First-principles data

At the r2SCAN+rVV10 shifted to the HSE06 gap level, the cesium rubidium neptunium sulfide CsRb$_{2}$Np$_{3}$S$_{8}$ (R3m) shows a computed absorption edge offset above E$_{g}$ of 0.12 eV, a direct-transition absorption onset at α = 10 × 10⁴ cm⁻¹ of 2.71 eV, an α$_{dir}$(589 nm) of 6.0 per μm and a theoretical maximum power conversion efficiency of a 0.5 μm thick solar cell from direct absorption of 29.5 %.

According to r2SCAN+rVV10, C8H6FNO (P21) has an elastic constant C$_{44}$ of 5.3 GPa, an elastic constant C$_{55}$ of 5.1 GPa, an elastic constant C$_{66}$ of 6.5 GPa, an elastic constant C$_{15}$ of -2.3 GPa, an elastic constant C$_{25}$ of -2.3 GPa and an elastic constant C$_{35}$ of -5.2 GPa.